| crystal | symmetry | method | result |
|---|---|---|---|
| MgCu2GeTeSe3 | Cm | r²SCAN-L | unit cell volume (Z = 2) 386.1 Å³ |
| SnGe3 | P3m1 | GFN1-xTB (tight binding) | conventional cell volume 104.5 Å³; number of formula units Z 1 |